DFT results

CaMg<sub>2</sub>Ga<sub>2</sub> (I4/mmm) by DFT-r2SCAN -> spectral extent of optical hyperbolicity 0.00 eV, ⟨ε<sub>2</sub>^inter⟩ (800–2500 nm) 19
LuMgNO (P4/mmm), +2% biaxial strain in the (110) plane by DFT-PBEsol -> V/N 12.1 Å³/atom
NiFe<sub>2</sub>Te<sub>2</sub> (Ibam) by r2SCAN+rVV10 -> largest spin magnetic moment in an atom-centered sphere 3.00 Bohr magnetons, total energy of the lowest non-AM ordering minus that of the lowest AM ordering -99 meV per magnetic atom
ThOI<sub>2</sub> (R3m), freestanding sheet, 4 layers by r2SCAN+D3(BJ) -> cleaving energy 0.27 J m-2
Er<sub>4</sub>Rh<sub>7</sub>Sb<sub>6</sub> (Im-3m) by DFT-r2SCAN -> unscreened Drude plasma energy 2.56 eV, lowest plasmon energy 15.91 eV, solar-weighted absorptance of an optically thick sample 48 %, visible transmittance T<sub>vis</sub> at a film thickness of 10 nm 26 %, ⟨ε<sub>2</sub>^inter⟩ (800–2500 nm) 30
Pa<sub>3</sub>Au<sub>4</sub>Zn<sub>2</sub>(3 1 0) (C2/m) by r2SCAN+rVV10 -> E<sub>surf</sub> 1.67 J m-2
MnPd<sub>7</sub> (Fm-3m) by DFT-r2SCAN -> rms atomic displacement of manganese per Cartesian direction at 298 K 0.085 Å, rms atomic displacement of palladium per Cartesian direction at 298 K 0.075 Å
AlTaO<sub>4</sub> (F-43m), on the lattice of AlVO4 by HSE06+BSE -> binding energy of the lowest Q = 0 exciton 1.617 eV, first bright exciton energy E<sub>X</sub> 5.207 eV, index of refraction at 589 nm (excitons included) 1.601
BiCdO<sub>2</sub>Cl (P2<sub>1</sub>/m), on the r2SCAN+rVV10 structure by HSE06 with spin-orbit coupling -> computed direct gap E<sub>g</sub>^dir 4.19 eV
In<sub>2</sub>BiSe (I4<sub>1</sub>/amd), neutral V<sub>In</sub> by r2SCAN+rVV10 -> change in net spin moment caused by a single vacancy 0.00 Bohr magnetons
K4UPu3O12 (Immm) by DFT-r2SCAN -> formation energy relative to the convex hull 39 meV per atom, cohesive energy of the solid 5.53 eV per atom, crystal density 6.92 g/cm³
Li<sub>2</sub>Fe<sub>3</sub>SnO<sub>8</sub> (Cc) by r2SCAN+U -> m*<sub>h</sub> (4° off [101]) 1.6 m_e, m<sub>h</sub>* along b 2.6 m_e, m*<sub>h</sub> (23° off [10−1]) 6.2 m_e